Li4Cu3AcF12 [Im-3] by r2SCAN+U => distance between the nearest copper and fluorine atoms 1.98 Å, distance between the nearest lithium and fluorine atoms 2.00 Å, distance between the nearest actinium and fluorine atoms 2.63 Å
indium dibromide [Pnna] by r²SCAN => r²SCAN bandgap excluding SOC 2.28 eV